Calculated properties

PdSr4Li3P2 (R3m, rhombohedral); DFT (r2SCAN); unit-cell volume (hexagonal axes) 800.4 Å³; number of formula units Z 3; volume per atom 26.68 Å³